First-principles data

| formula | symmetry | case | observed | theory | result |
|---|---|---|---|---|---|
| Ta3TiC4 | I4/mmm | - | - | PBEsol+DMFT | Sommerfeld coefficient 5.768 mJ/(mol K²) |
| FeHf₄Zn | P4/mmm | - | - | PBEsol+DMFT | Sommerfeld coefficient 9.522 mJ/(mol K²) |
| MgCaRh2Ge2 | P4mm | - | - | PBEsol+DMFT | Sommerfeld coefficient 6.876 mJ/(mol K²) |
| AuHfPd | Cmmm | - | - | r2SCAN | energy above the convex hull 29 meV atom⁻¹; cohesive energy (E_coh) 5.41 eV per atom; Fermi-level density of states 0.25 per eV per atom; unrenormalized Sommerfeld coefficient γ0 1.77 mJ/(mol K²); calculated density 15.19 g cm⁻³; SOC-corrected formation energy -0.801 eV per atom |
| CoV | - | slab cut parallel to the (110) plane, about 10 Å thick | - | PBEsol+DMFT | Sommerfeld coefficient 23.92 mJ/(mol K²) |
| CoHg₄Y₅ | P4/mmm | at 0.5 GPa | - | PBEsol+DMFT | Sommerfeld coefficient 29.73 mJ/(mol K²) |
| MgRh₂Zn₂ | P4/mbm | (100) face, 3.4 Å film | - | PBEsol+DMFT | Sommerfeld coefficient 4.795 mJ/(mol K²) |
| As₂BaMg₂ | C2/m | - | - | PET-OMAD-S (machine-learned potential) | average linear CTE at room temperature 14.49 ×10⁻⁶ K⁻¹; Grüneisen constant γ at room temperature 1.369; Cp(300 K) 119.95 J/(mol K); S_298.15 175.15 J/(mol K) |
| InIr₂Mg | Fm3̄m | - | - | LDA | lowest zone-center optical phonon frequency (negative if imaginary) 132.1 1/cm; average linear CTE at room temperature 8.717 ×10⁻⁶ K⁻¹; Grüneisen constant γ at room temperature 2.043; Cp(300 K) 95.28 J/(mol K); S_298.15 134.16 J/(mol K) |
| AlGaMnO₄ | Cmcm | - | - | r2SCAN+U | 50 K vibrational entropy 5.6 J/(mol K); 100 K vibrational entropy 26.6 J/(mol K); 200 K vibrational entropy 77.0 J/(mol K); 298 K vibrational entropy 121.8 J/(mol K); 600 K vibrational entropy 223.3 J/(mol K); 1000 K vibrational entropy 308.0 J/(mol K) |
| La2Ir4ZnGa3 | P-4m2 | - | - | r2SCAN | energy above the convex hull 3 meV atom⁻¹; cohesive energy (E_coh) 5.40 eV per atom; Fermi-level density of states 0.39 per eV per atom; unrenormalized Sommerfeld coefficient γ0 9.3 mJ/(mol K²); calculated density 11.65 g cm⁻³; SOC-corrected formation energy -0.749 eV per atom |
| CoNi₂Pt₃ | Cmmm | - | - | PBEsol+DMFT | Sommerfeld coefficient 62.88 mJ/(mol K²) |
| ordered In₀.₅Ga₀.₅N | I4̄2d | - | - | r2SCAN | 50 K vibrational entropy 2.6 J/(mol K); 100 K vibrational entropy 10.0 J/(mol K); 200 K vibrational entropy 25.2 J/(mol K); 298 K vibrational entropy 38.4 J/(mol K); 600 K vibrational entropy 68.0 J/(mol K); 1000 K vibrational entropy 92.0 J/(mol K) |
| AsAu₃Ca₄ | I4/mmm | - | - | r2SCAN | energy above the convex hull 60 meV atom⁻¹; cohesive energy (E_coh) 3.63 eV per atom; Fermi-level density of states 0.45 per eV per atom; unrenormalized Sommerfeld coefficient γ0 8.40 mJ/(mol K²); calculated density 7.31 g cm⁻³; SOC-corrected formation energy -0.943 eV per atom |
| RuScZr₄ | C2/m | - | - | r2SCAN | energy above the convex hull 55 meV atom⁻¹; cohesive energy (E_coh) 5.72 eV per atom; Fermi-level density of states 0.78 per eV per atom; unrenormalized Sommerfeld coefficient γ0 11.04 mJ/(mol K²); calculated density 6.68 g cm⁻³ |
| tetragonal Cr₂FeO₄ | - | - | Cr2FeO4 (chromite, cubic, Fd-3m): standard entropy = 34.9 cal/(mol K) (298 K) | r2SCAN+U | 50 K vibrational entropy 4.2 J/(mol K); 100 K vibrational entropy 20.3 J/(mol K); 200 K vibrational entropy 65.1 J/(mol K); 298 K vibrational entropy 109.9 J/(mol K); 600 K vibrational entropy 212.1 J/(mol K); 1000 K vibrational entropy 296.8 J/(mol K) |